CaAg2GeSi (space group I4mm) by r2SCAN meta-GGA → energy above hull 12 meV/atom, cohesive energy 3.58 eV/atom, states at Fermi level 0.26 per eV per atom, unenhanced Sommerfeld coefficient 3.05 mJ/(mol K²), density 6.01 g/cm³